DFT results

We ran r2SCAN+rVV10 with HSE06 band edges on a BiOCl(001)/RbHoS2(10-11) stack (remark: 4f levels left out) and found that its valence band lineup (BiOCl measured from RbHoS2) is -2.88 eV.